Calculated properties

formula, symmetry, functional, result
Nb7Mo, P4/mmm, GFN1-xTB (tight binding), cell volume (8 atoms) 148.5 Å³; volume per atom 18.56 Å³
BiInCuCo₃, P3m1, DFT (PBEsol), cell volume 83.83 Å³; number of formula units Z 1